RPA@r2SCAN run on AuInSb in F-43m finished: formation enthalpy = 0.0 eV per atom